First-principles data

Q: What does r2SCAN+U give for Bi2NiMnO6 (C2/c)?
A: The spontaneous magnetization is 0.50 T.
In the lab, Bi2NiMnO6 (monoclinic double perovskite, C2) shows a saturation moment per atom of 0.41 μB (ceramic, 5 K, magnetic hysteresis loop).

Q: What does r2SCAN meta-GGA give for BaMgPt2Ga2 (No. 164)?
A: The G-modulus is 30.9 GPa, the elastic modulus is 82.0 GPa, the negative ratio of transverse to axial strain is 0.33, the density ρ is 8.90 g/cm3, the B is 76.8 GPa and the universal elastic anisotropy index is 0.70.

Q: What does r2SCAN meta-GGA give for Y4C (No. 164)?
A: The normalized volume derivative of the magnetic moment, (V/M)(dM/dV) is 1.02 and the B is 47.0 GPa.

Task: estimate the GGA-PBEsol result for BaAlGaSe4 (No. 40).
Answer: atomic volume 28.2 Å³/atom

Q: What does r2SCAN+U+rVV10 give for Cs2SrTiCl6 (No. 225)?
A: The me* (DOS) is 2.2 m₀, the 300 K effective density of conduction-band states NC is 7.9e+19 cm^-3, the E(next same-spin CB) − E(lowest CB) is 0.70 eV, the hole effective mass mh* is 14 m₀, the mh* (DOS) is 9.1 m₀ and the Nv at room temperature is 6.9e+20 cm^-3.

Q: What does r2SCAN meta-GGA give for SrCaPd4Ge2 (No. 187)?
A: The interband part of Im ε(ω) at a photon energy of 0.5 eV is 30, the interband part of Im ε(ω) at a photon energy of 0.75 eV is 12, the interband part of Im ε(ω) at a photon energy of 1 eV is 6.6, the interband part of Im ε(ω) at a photon energy of 1.25 eV is 8.1, the interband part of Im ε(ω) at a photon energy of 1.5 eV is 9.4 and the interband part of Im ε(ω) at a photon energy of 2 eV is 4.9.

Q: What does r2SCAN + SOC give for Mn6NiPdN2 (No. 123)?
A: The m_orb(Ni) for M ∥ c is 0.038 μ_B, the m_orb(Pd) for M ∥ c is 0.020 μ_B, the orbital magnetic moment of nickel with spins along the a axis is 0.028 μ_B and the orbital magnetic moment of palladium with spins along the a axis is 0.013 μ_B.

Q: What does r2SCAN meta-GGA give for Mg3Cu4P4 (No. 71)?
A: The abs. cross section per particle volume (small sphere in water, 400–700 nm) is 6.4 μm²/μm³ and the abs. cross section per particle volume (small sphere in water, 700–1350 nm) is 5.3 μm²/μm³.

Task: estimate the r2SCAN meta-GGA result for Ba3Ni(CN)3 (No. 176).
Answer: nearest-neighbour C–N distance 1.22 Å, nearest-neighbour Ni–C distance 1.78 Å and nearest-neighbour Ba–N distance 2.74 Å

Task: estimate the r2SCAN meta-GGA result for La5Ag2Bi (I4/mcm).
Answer: density of states at the Fermi level with spin-orbit coupling 1.00 per eV per atom

Task: estimate the HSE06 hybrid DFT result for Li4BaN2 (I41/amd).
Answer: calculated lowest direct bandgap 1.96 eV and calculated fundamental gap including spin–orbit effects 1.59 eV

Task: estimate the r2SCAN+rVV10 shifted to the HSE06 gap result for PdO2 (palladium dioxide) (No. 166).
Answer: n(0) 2.89, clamped-ion dielectric permittivity ε(∞) 8.35, n at 589 nm 3.16, double refraction at long wavelengths 0.673, birefringence at 589 nm 0.771 and Abbe number 8.6

Task: estimate the r2SCAN meta-GGA result for SrPdAsO6 (No. 149).
Answer: normalized volume derivative of the magnetic moment, (V/M)(dM/dV) 0.09 and B 105 GPa

Task: estimate the HSE06 hybrid DFT result for a disordered solid solution of HfxMo1−xS2 (x = 0.857) (No. 164).
Answer: calculated band gap Eg 0.69 eV

Q: What does r2SCAN meta-GGA give for Fe5CoPt2 (No. 139)?
A: The mean imaginary part of the interband dielectric function from 800 to 2500 nm is 34.

Q: What does r2SCAN meta-GGA give for brownmillerite Sr2In2O5 (No. 46) (remark: signs depend on the cell's orientation)?
A: The second harmonic generation (SHG) coefficient d31 is -2.15 pm/V, the second harmonic generation (SHG) coefficient d32 is -0.55 pm/V and the second harmonic generation (SHG) coefficient d33 is -0.20 pm/V.

Q: What does r2SCAN meta-GGA give for SrLaCuS3 (No. 62)?
A: The density ρ is 4.77 g/cm3, the E_compound − E_competing phases is -21 meV atom⁻¹ and the E_coh is 5.06 eV atom⁻¹.

Q: What does r2SCAN meta-GGA give for Al4CO4 (Cmc21) (+2.25% uniaxial strain along [001])?
A: The min. optical phonon freq. at Γ (imag. as negative) is 159.4 cm^-1.

Q: What does r2SCAN meta-GGA give for BaLa2Ga6 (No. 191)?
A: The lightness in the CIE L*a*b* color space is 71, the CIELAB a* is -3, the b* (CIELAB color) is -5 and the chroma (C*ab) is 5.

Q: What does r2SCAN meta-GGA give for V4SiC2 (No. 63)?
A: The width of the hyperbolic frequency range is 0.00 eV and the mean imaginary part of the interband dielectric function from 800 to 2500 nm is 45.

Q: What does r2SCAN+rVV10 shifted to the HSE06 gap give for Cs2KNbPo4 (No. 121)?
A: The refractive index perpendicular to the c axis at 589 nm is 3.06 and the real part of the refractive index for E ∥ c at 589 nm is 3.11.

Task: estimate the r2SCAN+rVV10 result for Ac3Bi2Te (No. 71).
Answer: formation enthalpy -1.48 eV atom⁻¹

Q: What does r2SCAN with HSE06 band edges give for a MoRh3 contact to AlN(0001) (remark: this method failed its lab check)?
A: The electron injection barrier is 3.27 eV and the hole injection barrier is 2.34 eV.

Task: estimate the r2SCAN meta-GGA result for ScAl7N8 (Cm).
Answer: Raman shift Δν̃ of the most intense peak 765 cm^-1, area percentage of the strongest Raman peak 9, scattering efficiency of the strongest Raman line 17 ×10⁻⁹ per cm per sr, differential Raman cross section per unit volume summed over all lines 190 ×10⁻⁹ per cm per sr and average high-frequency dielectric constant ε∞ 4.52